Calculated properties

- cubic Ru₂CoSn (space group Fm3̄m, No. 225): DFT (PBEsol) unit-cell volume (16 atoms) 228.5 Å³
- monoclinic Ag₇Nb₈O₂₄ (space group Pm, No. 6): DFT (r2SCAN) conventional cell volume 482.8 Å³, number of formula units Z 1
- CoRuBO5 (space group C2/c): r2SCAN+U unit cell volume (Z = 4) 306.9 Å³, volume per atom 9.590 Å³
- hexagonal LaPt₄B (space group P6/mmm, No. 191): DFT (r2SCAN) volume of the unit cell 200.6 Å³, number of formula units Z 2
- monoclinic In₃Se₄ (space group C2/m, No. 12): r2SCAN+D3(BJ) volume of the unit cell (14 atoms) 353.5 Å³, volume per atom 25.25 Å³
- Li3As (space group Fm-3m): DFT-LDA cell volume V (Z = 4) 217.0 Å³, volume per atom 13.56 Å³
- cubic HfRu₃ (space group Pm3̄m, No. 221): DFT (PBEsol) unit-cell volume 59.27 Å³, number of formula units Z 1, volume per atom 14.82 Å³
- ZrTi2N3 (space group P4/mmm): DFT (PBEsol) unit cell volume (12 atoms) 123.2 Å³, volume per atom 10.26 Å³
- orthorhombic CePt (space group Cmcm, No. 63): LAK unit-cell volume 208.4 Å³, number of atoms in the cell 8
- monoclinic Ba₂TiSe₅ (space group P2₁/c, No. 14): r2SCAN+rVV10 conventional cell volume (32 atoms) 918.4 Å³
- cubic LiYAuGa (space group F4̄3m, No. 216): MS-B86bl volume of the conventional unit cell (Z = 4) 292.9 Å³, volume per atom 18.31 Å³
- cubic BaSiF₆ (space group Fm3̄m, No. 225): DFT (r2SCAN) cell volume V (Z = 4) 628.5 Å³, volume per atom 19.64 Å³